First-principles data

| crystal | symmetry | system | functional | calculated smallest direct gap [eV] |
|---|---|---|---|---|
| TeSeO4 | Ima2 | -4.5% biaxial strain parallel to (100), zero out-of-plane strain | DD-r²SCANH | 4.592 |
| Cs2PbCl2At2 | I4/mmm | P = 3 GPa | DFT-PBEsol | 1.912 |